Computed values

Calculations on SnSi3Ge4 (space group P-43m) with DFT (LDA) yield a conventional cell volume of 176.6 Å³ and a number of formula units Z of 1.

Calculations on monoclinic Na₃F₂Cl (space group #15) with DFT-PBEsol yield a volume of the conventional unit cell (Z = 4) of 381.1 Å³ and a volume per atom of 15.88 Å³.

Calculations on LaNb2Ir2 (space group I4/mmm) with DFT-r2SCAN yield a volume of the unit cell (10 atoms) of 212.7 Å³ and a volume per atom of 21.27 Å³.

With DFT-r2SCAN, we obtain for triclinic Pt₂O₃ (platinum(III) oxide) (space group #2) a unit cell volume of 971.2 Å³ and a number of atoms in the cell of 80.